Computed values

Within DFT (r2SCAN), monoclinic Rb2Mg2O3 (space group P21/c) is found to have an energy above hull of 66 meV/atom, a cohesive energy of 4.01 eV/atom and a density of 3.95 g/cm³.

Within r²SCAN+U, tetragonal Ba2LaFe2O7 (space group I4/mmm) is found to have a bulk modulus of 132 GPa.

triclinic C24H22N2O22V2 (space group P-1) was studied in r²SCAN+rVV10, where its field gradient Vzz (N) equals -5.85 ×10²¹ V/m², its field gradient's asymmetry (N) equals 0.20, its quadrupole coupling size (N) equals 2.89 MHz, its highest NQR line (N) equals 2.32 MHz, its field gradient Vzz (V) equals -7.72 ×10²¹ V/m² and its field gradient's asymmetry (V) equals 0.14.

tetragonal ordered In0.25Al0.75Bi (space group I-42m) was studied in DFT (r2SCAN), where its shear modulus equals 23 GPa and its Young's modulus equals 59 GPa.

Within DFT (r2SCAN), tetragonal magnesium selenide (space group P42/mnm) (+0.8% (100) biaxial strain) is found to have a lattice constant c of 4.305 Å, a density of 3.128 g/cm³, a mean distance to the nearest neighbour of 2.560 Å, a shortest distance from Se to its first shell of neighbours of 2.560 Å and a longest distance from Se to its first shell of neighbours of 2.595 Å. Measurements on unstrained MgSe (rock salt, Fm-3m) find a density of 4.21 g/cm³.

monoclinic Rb3Bi2SbTe6 (space group C2/m) was studied in r²SCAN + SOC, where its valence spin splitting equals 0.00 meV, its valence spin splitting coefficient α equals 0.00 eV Å, its conduction spin splitting equals 0.00 meV and its conduction spin splitting coefficient α equals 0.00 eV Å.

Within r²SCAN+rVV10 with HSE06 band edges, WSe2(0001) (P63/mmc) covered by Na2S(111) (Fm-3m) is found to have a valence offset (film less substrate) of 0.399 eV and a conduction offset (film less substrate) of 2.57 eV.

Within r²SCAN+rVV10, C20H18N4NiO6 (space group P-1) is found to have an energy above hull of 189 meV/atom, a cohesive energy of 5.13 eV/atom and a density of 1.80 g/cm³.

La4RhGa3 (space group Pmm2) was studied in DFT (r2SCAN), where its volume equals 26.7 Å³/atom.

rhombohedral Ti2PS (space group R3m) was studied in DFT (r2SCAN), where its colour CIELAB (L*) equals 75, its colour CIELAB (a*) equals 3, its colour CIELAB (b*) equals 15 and its colour CIELAB (C*) equals 16.

orthorhombic CsDyCdTe3 (space group Cmcm) was studied in hybrid DFT (HSE06) (remark: 4f levels left out), where its calculated band gap equals 2.19 eV.

Within DFT (r2SCAN), the (010) surface plane of monoclinic Ba3SrRu2O9 (space group C2/c) (outermost layer 2 Ba (out of Ba2Ru2), subsurface 2 O, 2 O, 2 Ru (out of Ba2Ru2) and 4 O) is found to have a surface energy of 1.02 J/m2.

AgVO2F2 (space group P21/m) was studied in DFT (r2SCAN) (remark: has imaginary modes; without LO-TO splitting), where its highest zone-center phonon frequency equals 1015 cm-1.

Within DFT (r2SCAN), tetragonal Ca3Ag2Zn (space group P4/mmm) is found to have an interband ε2 (3 eV) of 5.7 and an interband ε2 (5 eV) of 3.0.

monoclinic terbium oxyhydroxide was studied in DFT (r2SCAN) (remark: 4f levels left out), where its energy above hull equals 0.0 meV/atom and its density equals 7.11 g/cm³. When it is measured, the density is 6980 kg/m³ (monoclinic).

monoclinic ZnAl2Se2S2 (space group Pm) was studied in DFT (r2SCAN), where its gap slope with pressure equals 124 meV/GPa, its calculated gap slope with log volume equals -5.35 eV, its calculated least direct gap slope with log volume equals -5.31 eV and its hydrostatic bulk modulus equals 43.3 GPa.